Task: estimate the DFT (r2SCAN) result for the Li2Sr2Mg15(11-20) surface [No. 166].
Answer: surface energy 0.7 J/m2

Task: estimate the r2SCAN+rVV10 result for Ba3La3MgTe8 [No. 166].
Answer: bulk modulus 39 GPa